Simulation summary

With r2SCAN, we obtain for CsPr(CO$_3$)$_2$ in P-1, triclinic a maximum phonon frequency of 1592 cm^-1, a mean vibrational frequency of 514 cm^-1, an equivalent Debye temperature for the first phonon frequency moment of 986 K, a maximum phonon gap of 340 cm^-1, a zero-point energy of 95.6 meV atom⁻¹ and a constant-volume specific heat capacity at 298 K of 0.415 J g⁻¹ K⁻¹.
With r2SCAN+rVV10 shifted to the HSE06 gap, we obtain for C16H24N2NiO14S2 in P-1 a computed absorption onset relative to the band gap of 0.28 eV, a photon energy at which the direct absorption coefficient reaches 10 μm⁻¹ of 2.58 eV, an absorption coefficient at 589 nm from direct transitions of 0.00 per μm and a maximum theoretical PV efficiency for a 0.5-micrometer-thick absorber (direct absorption only) of 13.4 %.
With r2SCAN, we obtain for CaIn$_2$ in P6$_3$/mmc, hexagonal a Ca 3d projected DOS at the Fermi level (states/eV per Ca atom) of 0.13, an In 5s projected DOS at the Fermi level (states/eV per In atom) of 0.020 and an In 5p projected DOS at the Fermi level (states/eV per In atom) of 0.078.
Calculations on AcCrMoO6 in P312 with r2SCAN+U yield a main component V$_{zz}$ of the EFG tensor at Cr of 0.102 ×10²¹ V/m², a Cr quadrupolar asymmetry parameter η$_Q$ of 0.00, a magnitude of e²qQ/h at the Cr site of 0.369 MHz, a max. NQR freq. (Cr) of 0.184 MHz, a main component V$_{zz}$ of the EFG tensor at Ac of -14.2 ×10²¹ V/m² and an Ac quadrupolar asymmetry parameter η$_Q$ of 0.00.
With r2SCAN, we obtain for CdRuPdIn in F-43m (on the lattice of MgRuPdIn) a lowest optical-branch frequency at the BZ center (negative for an imaginary mode) of 161.7 cm^-1.
With PBEsol+DMFT, we obtain for Pt$_5$Ni$_3$ in I-4m2, tetragonal a max. long-lived d moment (PM state) of 0.375 μ_B, a largest unscreened (instantaneous) d-shell local moment of 1.069 μ_B and an effective mass enhancement of 1.694.
With r2SCAN, we obtain for TaNb$_2$Mo$_2$Rh in I4mm, tetragonal (pressurized to 12 GPa) a lowest optical-branch frequency at the BZ center (negative for an imaginary mode) of 78.23 cm^-1.
Calculations on Sn$_4$GeSbI in Fdd2, orthorhombic with r2SCANh yield a computed lowest direct bandgap of 0.92 eV, a density ρ of 5.77 g/cm3 and a formation energy ΔE$_{cp}$ relative to the most competing phases of 111 meV atom⁻¹.
With r2SCAN+rVV10 and r2SCAN, we obtain for Bi2Sb2Te3Se3 in R3m a maximum squared thickness-shear coupling factor of 0.8 %, a thin-film piezo coefficient e31f (max.) of 0.36 C/m² and a maximum energy harvesting figure of merit of 0.16 GPa.
Calculations on Na$_5$InS$_4$ in P2$_1$/m, monoclinic with r2SCAN yield an E$_{form}$ of -1.24 eV atom⁻¹.
With r2SCAN, we obtain for Ca$_5$Ni$_4$ in C2/m, monoclinic an absorption cross section per particle volume (C$_{abs}$/V) for a small sphere immersed in water, 400 to 700 nm of 21 μm²/μm³ and an absorption cross section per particle volume (C$_{abs}$/V) for a small sphere immersed in water, 700 to 1350 nm of 6.9 μm²/μm³.
Calculations on a barium interstitial (Ba$_\text{i}$) in BaZrF$_6$ in Cmme, orthorhombic (optimal growth conditions for forming the defect) with r2SCAN with HSE06 band edges (remark: further charges may be stable) yield a formation energy for E$_F$ in the middle of the band gap of -0.20 eV.
Calculations on Co$_2$SbTe$_2$ in P6$_3$/mmc, hexagonal with r2SCAN+rVV10 yield an average Bader volume per Co atom of 12.3 Å3, an average Bader volume per Sb atom of 19.9 Å3 and an average Bader volume per Te atom of 28.3 Å3.
With HSE06, we obtain for Ho2Si2O7 in Pnma (remark: 4f levels left out) a computed lowest direct bandgap of 6.94 eV.
Calculations on a vertical SnSe$_2$/PtTeS heterostructure of monolayers with r2SCAN+rVV10 yield an E$_{bind}$ of 14.3 meV/Å², an interfacial distance of 3.32 Å and an interface dipole potential step of -0.194 eV.
With r2SCAN, we obtain for CaAl$_2$Sb in P4/mmm, tetragonal a density ρ of 3.980 g/cm3 and a mean distance between the aluminum site and the 12 closest atoms of 3.171 Å.
Calculations on CaBi$_2$O$_4$ in R-3m, rhombohedral with r2SCAN+rVV10 (remark: elastically unstable) yield a density ρ of 6.82 g/cm3.
With HSE06, we obtain for PuI2Cl in Immm a computed lowest direct bandgap of 3.00 eV.
With r2SCAN, we obtain for FeB-type HfSi in Pnma an average on-site force constant of Hf of 212 N/m and an average on-site force constant of Si of 199 N/m.
With PET-OMat-S (machine-learned potential), we obtain for Ni$_4$AuAgIn$_6$ in P2/m, monoclinic (remark: without LO-TO splitting) a highest optical phonon frequency at Γ of 230 cm^-1.
Calculations on β-Al0.75Ga1.25O3/β-Al1.25In0.5Ga0.25O3 on β-Al1.25In0.5Ga0.25O3(010) with a dielectric-dependent hybrid with spin–orbit coupling (remark: this method failed a lab check: barrier for holes) yield a VBO (β-Al$_{0.75}$Ga$_{1.25}$O$_3$ − β-Al$_{1.25}$In$_{0.5}$Ga$_{0.25}$O$_3$) of 0.206 eV.
Calculations on PtZn2In in I-4m2 (on the lattice of PtAu2In) with r2SCAN yield a D(E) averaged from about 0.2 eV below to about 0.2 eV above E$_F$ of 0.286 states/eV per atom, a mean Fermi velocity ⟨v$_F$⟩ of 8.551 10⁵ m/s, a ħω_p (directional average) of 6.071 eV, a ħω_p,ab of 6.704 eV, a bare c-axis plasma frequency ω$_p$,c of 4.548 eV and a directionally averaged resistivity–mean free path product of 15.55 10⁻¹⁶ Ω m².
Calculations on HgGa2TeS3 in P1 with r2SCAN with spin–orbit coupling yield a spin splitting of the valence band of 8 meV, a spin-splitting parameter α of the valence band of 0.37 eV Å, a conduction-band spin splitting of 7 meV and a spin-splitting parameter α of the conduction band of 0.41 eV Å.
With r2SCAN with spin–orbit coupling, we obtain for CuSbS$_2$ in Cc, monoclinic a spin splitting of the valence band of 11 meV, a conduction-band spin splitting of 43 meV and a spin-splitting parameter α of the conduction band of 0.26 eV Å.
Calculations on Na3Ca3AlSb4 in P63mc with r2SCAN and r2SCAN+rVV10 yield a low-frequency dielectric constant of 14.4.
Calculations on electrons in Sr4Nb2O9 in P63/m with r2SCAN with spin–orbit coupling yield a maximum PF/τ at 300 K of 5.5 ×10¹⁰ W/(m K² s), a maximum PF/τ at 600 K of 7.8 ×10¹⁰ W/(m K² s) and a maximum PF/τ at 900 K of 7.5 ×10¹⁰ W/(m K² s).
With r2SCAN, we obtain for LiAgSnCl$_6$ in P-31c, trigonal a main component V$_{zz}$ of the EFG tensor at Li of 0.00 ×10²¹ V/m², a main component V$_{zz}$ of the EFG tensor at Ag of -1.43 ×10²¹ V/m², an Ag quadrupolar asymmetry parameter η$_Q$ of 0.00, a main component V$_{zz}$ of the EFG tensor at Sn of 0.45 ×10²¹ V/m², a Sn quadrupolar asymmetry parameter η$_Q$ of 0.00 and a main component V$_{zz}$ of the EFG tensor at Cl of 17.5 ×10²¹ V/m².
With r2SCAN, we obtain for Hf$_3$Cd$_4$B$_4$(0001) in P-3m1, trigonal a work function φ of 4.30 eV.
With SevenNet-0+D3(BJ) (machine-learned potential), we obtain for CsKH$_2$Cl$_4$ in I422, tetragonal a lowest optical-branch frequency at the BZ center (negative for an imaginary mode) of -753.9 cm^-1.
With r2SCAN with HSE06 band edges, we obtain for an antimony atom occupying a zirconium lattice site (Sb$_\text{Zr}$) in monoclinic ZrO$_2$ (optimal growth conditions for forming the defect) a formation energy at the VBM for charge state +1 of -2.15 eV, a formation energy at the VBM for charge state 0 of 1.26 eV and a formation energy at the VBM for charge state -1 of 4.18 eV.
With r2SCAN, we obtain for NaLa2(CO3)3F in P-6m2 an E$_{form}$ of -2.55 eV atom⁻¹.
Calculations on K2NiF4-type La$_2$NiO$_4$ with r2SCAN+U yield a G of 78.4 GPa, a Young's modulus E of 202 GPa, a Poisson's ratio (μ) of 0.29, a density ρ of 7.04 g/cm3, a B of 159 GPa and a universal anisotropy index (5G_V/G$_R$ + K$_V$/K$_R$ − 6) of 0.28. As measured, La2NiO4 (Fmmm) has a density of 7.02 g/cm³ (powder, 298 K, from literature cell parameters, X-ray density).